Computed values

[r2SCAN] trigonal Sc2SeO6 in No. 150: minimum selenium–oxygen bond distance d_min = 1.79 Å, minimum scandium–oxygen bond distance d_min = 2.05 Å
[r²SCAN+rVV10] tetragonal Th2O3Te in No. 129: compression modulus = 67 GPa
[Boltzmann equation in the hybrid HSE06] orthorhombic Cs2HfO3 in No. 63, temperature: 300: orientation-averaged phonon thermal conductivity at 300 K calculated with the HSE06 hybrid functional = 1.16 W/m·K, HSE06 Boltzmann-transport lattice thermal conductivity κl along the poorest-conducting direction at 300 K = 0.54 W/m·K, HSE06 Boltzmann-transport lattice thermal conductivity anisotropy (highest/lowest direction) at 300 K = 4.04, average phonon linewidth-to-frequency ratio at 300 K from the Boltzmann transport equation with HSE06 = 6.70 %, κC/(κP + κC) at 300 K (phonon BTE, HSE06) = 18.00 %
[r²SCAN+U shifted to the HSE06 gap] Ca3Fe2Hf2SiO12 in I41/acd: refractive index n (λ → ∞) = 1.90, high-frequency relative permittivity = 3.62, optical constant n at 589 nm = 1.94, double refraction at long wavelengths = 0.011, double refraction for 589 nm light = 0.014, Abbe value = 33
[r2SCAN] monoclinic ScZrCu in No. 12: average QTAIM atomic volume of Sc = 13.8 Å^3, average QTAIM atomic volume of Zr = 22.5 Å^3, average QTAIM atomic volume of Cu = 21.8 Å^3
[r2SCAN] trigonal Ca2MgS3 in No. 164: compression modulus = 66 GPa
[r2SCAN] rhombohedral Zr3Ni8Ga in No. 160: partial DOS of Zr 4d states at EF per eV and Zr atom = 0.54, partial DOS of Ni 3d states at EF per eV and Ni atom = 0.57, partial DOS of Ga 4s states at EF per eV and Ga atom = 0.066, partial DOS of Ga 4p states at EF per eV and Ga atom = 0.41
[r2SCAN] CaMgF4 in C2/c: average QTAIM atomic volume of Ca = 11.2 Å^3, average QTAIM atomic volume of Mg = 4.7 Å^3, average QTAIM atomic volume of F = 14.4 Å^3